r2SCAN with HSE06 band edges run on barium lanthanum niobium oxide (Ba2LaNbO6) (space group C2/m, no. 12), substitutional N impurity at the O site, 8j site at (0.04, 0.27, 0.32) (remark: further charges may be stable) finished: 0–0 transition energy for electron capture starting from charge state 0 = 2.76 eV, relaxation energy for electron capture in charge state 0 = 1.32 eV, average phonon energy for electron capture in charge state 0 = 45 meV, lower limit of the Huang-Rhys parameter for electron capture at q = 0 = 29.2, classical barrier for electron capture by multiphonon emission at a center of charge 0 = 0.39 eV, luminescence peak if a centre of charge 0 captures an electron radiatively = 1.44 eV
r2SCAN with HSE06 band edges run on β-Ca2SiO4 (space group P21/c), Li on Ca's site, site 4e at 0.3 0.66 0.57 (remark: further charges may be stable) finished: 0–0 transition energy for electron capture starting from charge state 0 = 5.15 eV, relaxation energy for electron capture in charge state 0 = 1.66 eV, average phonon energy for electron capture in charge state 0 = 71 meV, lower limit of the Huang-Rhys parameter for electron capture at q = 0 = 23.3, classical barrier for electron capture by multiphonon emission at a center of charge 0 = 1.84 eV, luminescence peak if a centre of charge 0 captures an electron radiatively = 3.49 eV
HSE06 hybrid DFT run on cubic BaSnO3 (space group Pm-3m), interstitial Sn (remark: further charges may be stable) finished: ZPL for capture of a valence-band hole (initial charge state +3) = 1.58 eV, Franck-Condon shift dFC for capture of a hole by a center of charge +3 = 1.08 eV, mean phonon energy of the q → q + 1 hole-capture transition with q = +3 = 53 meV, crossing-point barrier for nonradiative multiphonon hole capture by the center in charge state +3 = 0.06 eV
r2SCAN with HSE06 band edges run on B3FMg5O9 (space group Pnma, no. 62), F monovacancy finished: ZPL for capture of a valence-band hole (initial charge state 0) = 4.59 eV, Franck-Condon shift dFC for capture of a hole by a center of charge 0 = 1.56 eV, mean phonon energy of the q → q + 1 hole-capture transition with q = 0 = 69 meV, lower bound on the electron–phonon coupling strength (Huang–Rhys S) for hole capture at defect charge 0 = 22.6, crossing-point barrier for nonradiative multiphonon hole capture by the center in charge state 0 = 1.47 eV, peak emission energy Eem for hole capture at charge 0 (if radiative) = 3.03 eV